First-principles data

Q: What does r2SCAN + SOC give for electrons in the conduction band of CaTa2O3(PO4)2 [C2/c]?
A: The Seebeck coefficient α for a doping density of 1e+18/cm³ at 600 K is -738 μV/K, the Seebeck coefficient α for a doping density of 1e+19/cm³ at 600 K is -540 μV/K, the Seebeck coefficient α for a doping density of 1e+20/cm³ at 600 K is -342 μV/K and the Seebeck coefficient α for a doping density of 1e+21/cm³ at 600 K is -146 μV/K.

Task: estimate the LDA+SOC result for a (1 1 0) slab of PaCl4 [I41/amd] (t_film = 8.8 Å) (remark: doubtful: differences from other cells or methods may come from unequal k-meshes, smearings or other settings).
Answer: highest spin moment of any atom 0.821 Bohr magnetons and max. abs. orbital moment on a single atom 2.213 Bohr magnetons